Q: What does HSE06 give for Ni2NbGe2 (space group I4/mmm)?
A: The unit cell volume is 137.5 Å³ and the number of atoms in the cell is 10.

Q: What does r²SCAN give for KLiSi2 (space group I4_1/acd)?
A: The unit cell volume is 1839 Å³ and the number of atoms in the cell is 64.

Q: What does PET-MAD (a learned potential that was trained on r2SCAN), at its own relaxed structure and not DFT's give for D023 ZrAl3 (space group I4/mmm)?
A: The unit cell volume (16 atoms) is 276.8 Å³ and the volume per atom is 17.30 Å³.

Q: What does PET-OMat-S (machine-learned potential) give for fcc metallic silver?
A: The unit cell volume (4 atoms) is 71.45 Å³.

Task: estimate the EAM (force field) result for PtAgNiAl (space group Pmmm) (remark: doubtful: it relaxed to a cell whose proportions differ from the given one's by over 8%).
Answer: unit cell volume 58.07 Å³ and number of atoms in the cell 4

Q: What does r²SCAN give for Ca8Si11 (space group Imm2)?
A: The unit cell volume (38 atoms) is 850.4 Å³.

Task: estimate the PBEsol result for Co3N (space group P6322).
Answer: unit cell volume 73.84 Å³ and number of atoms in the cell 8

Task: estimate the EAM (force field) result for PdPt2Al (space group P4/mmm).
Answer: unit cell volume (4 atoms) 59.71 Å³ and volume per atom 14.93 Å³